First-principles data

- BaCu2InSe3S in No. 8: N12 volume of the unit cell 384.3 Å³, number of formula units Z 2
- NbNi2In in No. 123: DFT (PBEsol) volume of the unit cell 59.22 Å³, number of atoms in the cell 4, volume per atom 14.81 Å³
- MgYNiCu in No. 216: MACE-MPA-0 (machine-learned potential) volume of the unit cell (Z = 4) 287.9 Å³, volume per atom 17.99 Å³
- W2Mo2GeSi7 in P4mm: DFT (PBEsol) volume of the unit cell 162.1 Å³, number of formula units Z 1
- LuScNi2Ga4 in Amm2: MACE-MPA-0 (machine-learned potential) volume of the unit cell 256.8 Å³, number of atoms in the cell 16
- In4GaBAs6 in C222: r2SCAN meta-GGA volume of the unit cell 591.3 Å³, number of formula units Z 2
- cubic CsPbCl3 in No. 221: optB88-vdW volume of the unit cell 184.0 Å³, number of formula units Z 1
- In3GaSe2S2 in No. 160: PET-OMat-S+D3(BJ) (machine-learned potential) volume of the unit cell (hexagonal axes, 24 atoms) 635.6 Å³
- Zr4Cr in No. 166: DFT (PBEsol) volume of the unit cell (hexagonal axes, 15 atoms) 296.3 Å³
- B2SeS in No. 160: HSE06+D3 volume of the unit cell (hexagonal axes) 171.1 Å³, number of formula units Z 3
- cubic ZnSe: DFT (PBEsol) volume of the unit cell (8 atoms) 178.5 Å³
- Mg6ZnIn2 in No. 136: r2SCAN meta-GGA volume of the unit cell (18 atoms) 386.5 Å³, volume per atom 21.47 Å³